We ran RPBE on rutile VO2 and found that its cell volume V is 61.56 Å³, its number of formula units Z is 2 and its volume per atom is 10.26 Å³.
We ran DFT (PBE) on clinoenstatite (MgSiO3) (P21/c) and found that its unit-cell volume (40 atoms) is 432.6 Å³.
We ran r2SCAN meta-GGA on ZnZrSc (P4/nmm) and found that its unit cell volume is 123.4 Å³, its number of atoms in the cell is 6 and its volume per atom is 20.56 Å³.
We ran r2SCAN meta-GGA on InTi4C3 (P63/mmc) and found that its unit-cell volume (16 atoms) is 201.1 Å³.